compound  symmetry  method  remark  result
Na2ZnGeTe4  I-4  PBEsol  doubtful: it relaxed to a cell whose proportions differ from the given one's by over 8%  unit-cell volume (Z = 2) 518.7 Å³; volume per atom 32.42 Å³
AlB2-type Ga$_2$Ba  P6/mmm  PET-OMat-S (machine-learned potential)  -  unit-cell volume 88.40 Å³; number of atoms in the cell 3
2H-MoTe$_2$  -  BEEF-vdW  -  unit-cell volume (6 atoms) 161.3 Å³
FePt3Au2  C2/m  PBEsol  -  unit-cell volume 182.2 Å³; number of atoms in the cell 12; volume per atom 15.18 Å³
BiHf$_2$Sb$_3$  Fmm2  MACE-MPA-0 (machine-learned potential)  -  unit-cell volume 590.5 Å³; number of formula units Z 4; volume per atom 24.61 Å³
Sc2Se3  R-3m  SevenNet-0+D3(BJ) (machine-learned potential)  -  unit-cell volume (hexagonal axes, 15 atoms) 343.7 Å³
NbGaO$_4$  I$\bar{4}$  r²SCAN+rVV10  -  unit-cell volume 280.7 Å³; number of formula units Z 2
MnNa$_2$O$_3$  C2/m  r²SCAN  -  unit-cell volume 246.2 Å³; number of atoms in the cell 24
Ga$_3$PAsSb  P3m1  PET-OMat-S (machine-learned potential)  -  unit-cell volume 148.9 Å³; number of formula units Z 1
Zn$_2$AuCuY$_4$  Pmm2  PBEsol  -  unit-cell volume (8 atoms) 172.1 Å³
Zr$_3$HfSi$_4$  Pm  PBE  -  unit-cell volume 282.8 Å³; number of formula units Z 2; volume per atom 17.68 Å³
Ca3RhP2  Pnma  r²SCAN  -  unit-cell volume 535.9 Å³; number of formula units Z 4
Al$_3$AgAs$_2$Te$_2$  P$\bar{4}$m2  PET-MAD-S 1.6 (machine-learned potential)  -  unit-cell volume (8 atoms) 213.1 Å³; volume per atom 26.63 Å³
Sn$_2$Au  Fm$\bar{3}$m  PET-OMat-S (machine-learned potential)  -  unit-cell volume 312.6 Å³; number of atoms in the cell 12
Ni$_3$Ca$_2$Sr$_2$C$_5$  C2/m  r²SCAN  -  unit-cell volume 400.1 Å³; number of formula units Z 2
PaHCl$_2$  R3m  r²SCAN+rVV10  -  unit-cell volume (hexagonal axes) 249.7 Å³; number of atoms in the cell 12
zincblende MgSe  -  r²SCAN  -  unit-cell volume (8 atoms) 210.3 Å³; volume per atom 26.29 Å³
chalcostibite CuSbS2  Pnma  PBEsol  -  unit-cell volume 319.9 Å³; number of formula units Z 4
cubic perovskite MnSrO$_3$  -  PBE  not the ground state  unit-cell volume 56.68 Å³; number of formula units Z 1
LaSb$_2$  P2$_1$/c  MACE-MPA-0 (machine-learned potential)  -  unit-cell volume 367.5 Å³; number of atoms in the cell 12
Cs$_2$Na$_2$Tc$_2$O$_{11}$P$_2$  P6$_3$/m  HSE06  -  unit-cell volume (Z = 2) 621.7 Å³
VTiCN  P4/mmm  WC  -  unit-cell volume 36.64 Å³; number of formula units Z 1
Au$_2$Ra$_3$O$_4$Br$_2$  I4/mmm  rev-vdW-DF2  -  unit-cell volume (22 atoms) 482.5 Å³
Al$_8$Zr$_3$Y  R3m  PBEsol  -  unit-cell volume (hexagonal axes, Z = 3) 645.2 Å³; volume per atom 17.92 Å³
AuLi$_2$Ge  F$\bar{4}$3m  PET-MAD-S 1.6 (machine-learned potential)  -  unit-cell volume (Z = 4) 235.4 Å³; volume per atom 14.71 Å³
V4Al2CN  P-3m1  r²SCAN  -  unit-cell volume 93.28 Å³; number of atoms in the cell 8
Rb4HfO4  I-42m  r²SCAN  -  unit-cell volume 521.7 Å³; number of formula units Z 2; volume per atom 28.98 Å³
RuTa$_2$Ge$_2$  P4/mbm  PBEsol  -  unit-cell volume 157.0 Å³; number of atoms in the cell 10
CuBiBaTe$_2$Se  Cmc2$_1$  r²SCAN  -  unit-cell volume 741.3 Å³; number of formula units Z 4
Ca2PdRh3Ge2P2  C2  r²SCAN  -  unit-cell volume 339.1 Å³; number of formula units Z 2
alpha-Pt$_2$Si  -  PBE  -  unit-cell volume (6 atoms) 95.22 Å³
TiMnPt2  P4/mmm  PET-OMat-S (machine-learned potential)  -  unit-cell volume 57.02 Å³; number of atoms in the cell 4